Simulation summary

| crystal | symmetry | theory | result |
|---|---|---|---|
| Li3La | Fm-3m | PET-OMat-S (machine-learned potential) | conventional cell volume (16 atoms) 413.5 Å³ |
| Rb₇NaSi₈ | Pa3̄ | r²SCAN | unit cell volume 2234 Å³; number of formula units Z 4 |
| niobium oxide diiodide | C2 | SevenNet-l3i5+D3(BJ) (machine-learned potential) | unit cell volume (Z = 4) 429.1 Å³ |
| Ti₂NbN₃ | Immm | rev-vdW-DF2 | unit-cell volume (12 atoms) 118.9 Å³ |